First-principles data

WMoS$_{2}$Te$_{2}$ (P2/m, #10) by HSE06+D3 → conventional cell volume 253.3 Å³, number of formula units Z 2
HfNb2O6 (I4/mmm) by PBEsol → unit cell volume 184.3 Å³, number of atoms in the cell 18
In$_{2}$GaO$_{4}$(OH) (Pmn2$_{1}$, #31) by r2SCAN → volume of the unit cell 203.4 Å³, number of atoms in the cell 18
LiPt$_{3}$O$_{4}$ (Pm-3n, #223) by r2SCAN → volume of the conventional unit cell (16 atoms) 182.2 Å³, volume per atom 11.39 Å³
cubic Cs4Pa3USe12 (Im-3m, No. 229) by r2SCAN+rVV10 → unit cell volume (Z = 2) 1320 Å³
CsRbAg2H4 (I-4) by r2SCAN → unit cell volume 297.0 Å³, number of formula units Z 2
Mn$_{2}$Co$_{4}$Al$_{3}$In$_{3}$ (I4/mmm, #139) by MACE-MPA-0 (machine-learned potential) → unit cell volume 340.7 Å³, number of formula units Z 2
rock-salt TiC by PBE → unit cell volume (8 atoms) 81.35 Å³
Ba$_{2}$CuAgCd$_{2}$S$_{5}$ (Cm, #8) by PBEsol → cell volume (22 atoms) 498.1 Å³
Fe$_{3}$GaSi$_{2}$ (P6/mmm, #191) by LDA → unit-cell volume 76.07 Å³, number of atoms in the cell 6
GeSb2S4 (I-4m2) by LAK → volume of the conventional unit cell (Z = 2) 339.7 Å³
Cd6Se5Te (P-3m1) by r2SCAN → volume of the unit cell 286.4 Å³, number of atoms in the cell 12, volume per atom 23.86 Å³
BiAs$_{7}$Te$_{12}$ (Pm, #6) by r2SCAN+D3(BJ) → unit cell volume (Z = 1) 629.0 Å³
Sc2TiSiO7 (Cm) by r2SCAN → conventional cell volume (22 atoms) 269.8 Å³
RhAsS (Pmn2$_{1}$, #31) by PBEsol → volume of the conventional unit cell (6 atoms) 98.63 Å³
Sn$_{3}$NbTe$_{5}$ (Cmcm, #63) by r2SCAN+rVV10 → unit-cell volume 1101 Å³, number of formula units Z 4, volume per atom 30.59 Å³
GaAl$_{4}$AsSb$_{4}$ (Imm2, #44) by PBEsol → cell volume 557.8 Å³, number of formula units Z 2
ScBiAl$_{2}$O$_{6}$ (R32, #155) by MACE-MPA-0 (machine-learned potential) → cell volume (hexagonal axes) 314.2 Å³, number of atoms in the cell 30
Ag2Zn2Ga5 (P-1) by r2SCAN → unit cell volume (9 atoms) 155.9 Å³
PtZr (Pm-3m) by LAK → unit cell volume 38.68 Å³, number of atoms in the cell 2
HoMgCu$_{2}$Zn$_{2}$ (Imm2, #44) by PBEsol → conventional cell volume (Z = 2) 189.5 Å³
PdSi (F-43m, #216) by r2SCAN → conventional cell volume 158.5 Å³, number of formula units Z 4, volume per atom 19.81 Å³
Hg$_{2}$Zn$_{3}$Se$_{2}$Te$_{3}$ (R3m, #160) by PBEsol → volume of the unit cell (hexagonal axes) 845.3 Å³, number of formula units Z 3, volume per atom 28.18 Å³
B4As3P (P-43m) by r2SCAN → conventional cell volume 105.3 Å³, number of formula units Z 1, volume per atom 13.16 Å³